First-principles data

crystal	symmetry	method	mean Bader charge on scandium atoms [e]	mean Bader charge on lead atoms [e]	mean Bader charge on boron atoms [e]
Sc3PbB	Pm-3m	r²SCAN	1.51	-2.03	-2.51